Computed values

At the r2SCAN+rVV10 with HSE06 band edges level, Fm-3m Cu(110) on F-43m YNiSb(110) (remark: this method failed a lab check: a barrier's change between two metals on one substrate) shows an electron barrier of 0.262 eV and a hole barrier of 0.139 eV.
At the r2SCAN with HSE06 band edges level, a V3Si contact to Si(001), with segregated Zn (remark: this method failed its lab check) shows an electron barrier of 0.52 eV and a hole barrier of 0.60 eV.
According to r2SCAN with hybrid band edges, a film of a-Ga0.8Zn0.2O1.4 on GaN (remark: a learned potential made the glass; this method failed a lab check: barrier for electrons) has an electron barrier of 0.16 eV.
According to HSE06, interfacial Ni impurity on an titanium lattice site, TiC(111) on 4H-SiC(0001) (3.05×10¹⁴ per cm²) (remark: the cell has a built-in field; a lone dopant may differ; an idealized interface; the same calculation in r2SCAN failed its lab check on Si and Ge) has an electron barrier of 1.05 eV and a hole barrier of 2.09 eV.